| crystal | space group | functional | result |
|---|---|---|---|
| Ag2CdSiTe4 | I-42m | r²SCANh | unit cell volume (Z = 2) 503.0 Å³ |
| Eu2In2O5 | Pbam | PBE+U | cell volume 286.6 Å³; number of atoms in the cell 18 |